Computed values

Calculations on lithia(311) surface (space group Fm-3m) (13.8 Å slab) with HSE06 yield a mean distance to the nearest neighbour of 1.881 Å, a distance between the film's outermost nuclei of 12.79 Å and a shortest distance between two atoms of 1.700 Å.
Calculations on an ultrathin sheet of MgVI4 (space group P2/m) (2 monolayers) with HSE06+D3 yield a mean distance to the nearest neighbour of 2.868 Å, a height between the outermost atoms of 10.30 Å and a mean spacing of the layers of 7.009 Å.
Calculations on a sheet of ZrSiTe (+1% uniaxial strain along a shortest lattice vector) with r2SCAN yield a mean distance to the nearest neighbour of 2.792 Å, a height between the outermost atoms of 7.054 Å, a shortest distance from Si to its first shell of neighbours of 2.607 Å, a longest distance from Si to its first shell of neighbours of 2.824 Å and a transverse strain in the plane of -0.149 %.
Calculations on Zr3Pt4Ge4 (space group Immm) (fixed Zr3Ni4Ge4 cell) with r2SCAN yield a mean distance to the nearest neighbour of 2.472 Å and a mean distance from the Pt site to its 10 nearest neighbours of 2.661 Å.
Calculations on K4GaI5 (space group I4) (fixed Rb4GaI5 cell) with r2SCAN yield a mean distance to the nearest neighbour of 3.468 Å and a mean distance from the K site to its 6 nearest neighbours of 3.658 Å.
With PBEsol, we obtain for TaNbVO6 (space group Cm) (up-up-down spin configuration) a mean distance to the nearest neighbour of 1.891 Å.
With r2SCAN, we obtain for CdAl4As4Se (space group R3m) (on the lattice of CdAl4As4S) a mean distance to the nearest neighbour of 2.443 Å and a mean distance from the Se site to its 4 nearest neighbours of 2.563 Å.
With r2SCAN, we obtain for RhAu4(101) surface (space group I4/m) (10.2 Å slab) a mean distance to the nearest neighbour of 2.778 Å, a distance between the film's outermost nuclei of 9.360 Å and a shortest distance between two atoms of 2.747 Å.